When Zn3MnO4 (P-43m, cubic) is calculated with rigid-ion Morse (force field), the volume of the conventional unit cell is 97.30 Å³ and the number of atoms in the cell is 8.
We ran PET-OMAD-S (machine-learned potential) on TiSrSb2 (R-3m, rhombohedral) and found that its volume of the conventional unit cell (hexagonal axes, Z = 3) is 327.2 Å³.
When OsPbO3 (Fd-3m, cubic) is calculated with DFT (r2SCAN), the volume of the conventional unit cell (Z = 16) is 1106 Å³.
When Al2CuNiRu2 (P4mm, tetragonal) is calculated with WC, the volume of the conventional unit cell (12 atoms) is 151.3 Å³.
When Al8Mn4Ti (I4/mmm, tetragonal) is calculated with SevenNet-0 (machine-learned potential), the volume of the conventional unit cell (26 atoms) is 369.6 Å³ and the volume per atom is 14.22 Å³.
We ran DFT (PBE) on TiSi2O6 (C222) and found that its volume of the conventional unit cell is 288.1 Å³ and its number of atoms in the cell is 18.
When SO2 (Fm-3m, cubic) is calculated with r2SCAN+rVV10, the volume of the conventional unit cell is 115.0 Å³, the number of formula units Z is 4 and the volume per atom is 9.584 Å³.
We ran DFT (PBEsol) on MoWO6 (P4cc, tetragonal) and found that its volume of the conventional unit cell is 215.5 Å³ and its number of atoms in the cell is 16.
When Hf2Fe2IrRhAlIn (I212121) is calculated with DFT (r2SCAN), the volume of the conventional unit cell (32 atoms) is 484.3 Å³.
When CuInYMg (F-43m, cubic) is calculated with LAK, the volume of the conventional unit cell (16 atoms) is 353.0 Å³ and the volume per atom is 22.06 Å³.
When NaTaO3 (R3c) is calculated with DFT (r2SCAN), the volume of the conventional unit cell (hexagonal axes, Z = 6) is 354.9 Å³ and the volume per atom is 11.83 Å³.
We ran DFT (r2SCAN) on V2Ti3ZnN6 (Pc, monoclinic) and found that its volume of the conventional unit cell is 232.8 Å³ and its number of formula units Z is 2.
We ran rev-vdW-DF2 on MoTaSi4C6 (P3m1, trigonal) and found that its volume of the conventional unit cell is 137.6 Å³ and its number of formula units Z is 1.
When AlOsBa2S6 (Fm-3m, cubic) is calculated with DFT (r2SCAN), the volume of the conventional unit cell is 862.5 Å³, the number of formula units Z is 4 and the volume per atom is 21.56 Å³.
We ran HSE12 on GaCu3Sr (I4mm, tetragonal) and found that its volume of the conventional unit cell (10 atoms) is 190.1 Å³.
When HgCdMg4S6 (P1, triclinic) is calculated with DFT (r2SCAN), the volume of the conventional unit cell is 282.7 Å³ and the number of atoms in the cell is 12.